r2SCAN run on InTi₂ in Cmcm finished: electronic density of states near the Fermi level (within about 0.2 eV) = 0.858 states/eV per atom
PBEsol run on CoFe₃ in Immm finished: electronic density of states near the Fermi level (within about 0.2 eV) = 0.531 states/eV per atom, Fermi velocity averaged over the Fermi surface = 4.334 10⁵ m/s, spin polarization near the Fermi level = -10.94 %, highest spin moment of any atom = 2.620 μ_B